Calculated properties

DFT-r2SCAN predicts that RaSrGa$_{4}$O$_{8}$ (Imm2) has a unit cell volume (Z = 2) of 417.8 Å³.

r²SCAN+rVV10 predicts that CsCeScS$_{5}$ (Cmcm) has a cell volume V of 826.2 Å³, a number of formula units Z of 4 and a volume per atom of 25.82 Å³.

DFT-r2SCAN predicts that Tb$_{5}$Sb$_{4}$Te (Immm) has a unit cell volume of 597.8 Å³ and a number of atoms in the cell of 20.

DFT-r2SCAN predicts that La2InSb (Cmcm) has a cell volume V (Z = 4) of 556.2 Å³.

SevenNet-l3i5 (machine-learned potential) gives La$_{3}$AlC (Pm$\bar{3}$m) a cell volume V (5 atoms) of 141.1 Å³ and a volume per atom of 28.22 Å³.

DFT-r2SCAN predicts that Mg$_{5}$Ga$_{2}$ (Ibam) has a cell volume V of 561.7 Å³ and a number of formula units Z of 4.

DFT-PBEsol predicts that BaCu$_{2}$Al$_{2}$ (I4/mmm) has a volume of the unit cell of 204.1 Å³ and a number of atoms in the cell of 10.

DFT-r2SCAN predicts that RbK2Pt4Tl3 (Cmmm) has a cell volume of 584.6 Å³ and a number of atoms in the cell of 20.

DFT-PBEsol predicts that Ni2OSe (R-3m) has a volume of the conventional unit cell (hexagonal axes) of 136.4 Å³, a number of formula units Z of 3 and a volume per atom of 11.36 Å³.

MACE-MPA-0 (machine-learned potential) gives GdCu2Si2 (I4/mmm) a cell volume V of 162.2 Å³ and a number of atoms in the cell of 10.

DFT-r2SCAN predicts that Pd$_{2}$GeIrTe$_{2}$ (Pnma) has a unit cell volume (24 atoms) of 474.5 Å³ and a volume per atom of 19.77 Å³.

LDA+U gives TiSiO$_{4}$ (Cmmm) a cell volume (Z = 2) of 106.9 Å³.

PET-OMAD-S (machine-learned potential) predicts that CsCl-type IrGa (Pm-3m) has a unit cell volume of 27.52 Å³ and a number of formula units Z of 1.

DFT-HSE06 predicts that WNi4 (I4/m) has a volume of the unit cell (10 atoms) of 113.0 Å³.

DFT-PBEsol predicts that BaAuSbTe$_{3}$ (P2$_{1}$/m) has a volume of the unit cell (12 atoms) of 385.0 Å³.

MACE-MPA-0 (machine-learned potential) predicts that La$_{2}$TiFeO$_{6}$ (P4/mmm) has a volume of the conventional unit cell of 123.6 Å³, a number of atoms in the cell of 10 and a volume per atom of 12.36 Å³.